Calculated properties

Y5Sn2Ge2 (Cmce, no. 64) / r2SCAN meta-GGA / N_4d(EF) of Y in states/(eV·Y atom): 0.37 / N_5s(EF) of Sn in states/(eV·Sn atom): 0.010 / N_5p(EF) of Sn in states/(eV·Sn atom): 0.43 / N_4s(EF) of Ge in states/(eV·Ge atom): 0.011 / N_4p(EF) of Ge in states/(eV·Ge atom): 0.20
RhCu3 (C2/m) / r2SCAN meta-GGA / N_4d(EF) of Rh in states/(eV·Rh atom): 1.14 / N_3d(EF) of Cu in states/(eV·Cu atom): 0.15
La2TiPt4Si3 (P-4m2, no. 115) / r2SCAN meta-GGA / N_5d(EF) of La in states/(eV·La atom): 0.61 / N_4f(EF) of La in states/(eV·La atom): 0.086 / N_3d(EF) of Ti in states/(eV·Ti atom): 1.33 / N_5d(EF) of Pt in states/(eV·Pt atom): 0.24 / N_3p(EF) of Si in states/(eV·Si atom): 0.31
MgGaSn (P-1, no. 2) / r2SCAN meta-GGA / N_4s(EF) of Ga in states/(eV·Ga atom): 0.088 / N_4p(EF) of Ga in states/(eV·Ga atom): 0.30 / N_5s(EF) of Sn in states/(eV·Sn atom): 0.082 / N_5p(EF) of Sn in states/(eV·Sn atom): 0.35
Ca2Au6Ge3 (P-62m, no. 189) / r2SCAN meta-GGA / N_3d(EF) of Ca in states/(eV·Ca atom): 0.31 / N_5d(EF) of Au in states/(eV·Au atom): 0.12 / N_4s(EF) of Ge in states/(eV·Ge atom): 0.047 / N_4p(EF) of Ge in states/(eV·Ge atom): 0.55
La2YPt2AgIn3 (Amm2, no. 38) / r2SCAN meta-GGA / N_5d(EF) of La in states/(eV·La atom): 0.60 / N_4f(EF) of La in states/(eV·La atom): 0.075 / N_4d(EF) of Y in states/(eV·Y atom): 0.53 / N_5d(EF) of Pt in states/(eV·Pt atom): 0.15 / N_4d(EF) of Ag in states/(eV·Ag atom): 0.045 / N_5s(EF) of In in states/(eV·In atom): 0.030
BaPdAl3 (Cmcm, no. 63) / r2SCAN meta-GGA / N_5d(EF) of Ba in states/(eV·Ba atom): 0.43 / N_4d(EF) of Pd in states/(eV·Pd atom): 0.16 / N_3p(EF) of Al in states/(eV·Al atom): 0.33
TiMo3N4 (Pm-3m, no. 221) / r2SCAN meta-GGA / N_3d(EF) of Ti in states/(eV·Ti atom): 0.65 / N_4d(EF) of Mo in states/(eV·Mo atom): 0.97 / N_2p(EF) of N in states/(eV·N atom): 0.17
BiSc6Se3S2 (C2/m, no. 12) / r2SCAN meta-GGA / N_6s(EF) of Bi in states/(eV·Bi atom): 0.004 / N_6p(EF) of Bi in states/(eV·Bi atom): 0.099 / N_3d(EF) of Sc in states/(eV·Sc atom): 0.81 / N_4p(EF) of Se in states/(eV·Se atom): 0.054 / N_3p(EF) of S in states/(eV·S atom): 0.034
Y4AuZn2Al (R-3m) / r2SCAN meta-GGA / N_4d(EF) of Y in states/(eV·Y atom): 0.81 / N_5d(EF) of Au in states/(eV·Au atom): 0.12 / N_3d(EF) of Zn in states/(eV·Zn atom): 0.011 / N_3p(EF) of Al in states/(eV·Al atom): 0.31
Ta6Mn5Ru (Immm, no. 71) / r2SCAN meta-GGA / N_5d(EF) of Ta in states/(eV·Ta atom): 0.17 / N_3d(EF) of Mn in states/(eV·Mn atom): 0.21 / N_4d(EF) of Ru in states/(eV·Ru atom): 0.15
La2NiZn3Ga4 (P-4m2, no. 115) / r2SCAN meta-GGA / N_5d(EF) of La in states/(eV·La atom): 0.72 / N_4f(EF) of La in states/(eV·La atom): 0.083 / N_3d(EF) of Ni in states/(eV·Ni atom): 0.74 / N_3d(EF) of Zn in states/(eV·Zn atom): 0.015 / N_4s(EF) of Ga in states/(eV·Ga atom): 0.039 / N_4p(EF) of Ga in states/(eV·Ga atom): 0.35
KRu2P2 (I4/mmm, no. 139) / r2SCAN meta-GGA / N_4d(EF) of Ru in states/(eV·Ru atom): 0.62 / N_3p(EF) of P in states/(eV·P atom): 0.33
U2Ni2In (P4/mbm, no. 127) / r2SCAN meta-GGA / N_6d(EF) of U in states/(eV·U atom): 0.45 / N_5f(EF) of U in states/(eV·U atom): 1.28 / N_3d(EF) of Ni in states/(eV·Ni atom): 0.22 / N_5s(EF) of In in states/(eV·In atom): 0.024 / N_5p(EF) of In in states/(eV·In atom): 0.25
Pt5Cu7 (C222, no. 21) / r2SCAN meta-GGA / N_5d(EF) of Pt in states/(eV·Pt atom): 0.44 / N_3d(EF) of Cu in states/(eV·Cu atom): 0.10
Y2ZnAl2 (P4/mbm, no. 127) / r2SCAN meta-GGA / N_4d(EF) of Y in states/(eV·Y atom): 0.59 / N_3d(EF) of Zn in states/(eV·Zn atom): 0.009 / N_3p(EF) of Al in states/(eV·Al atom): 0.21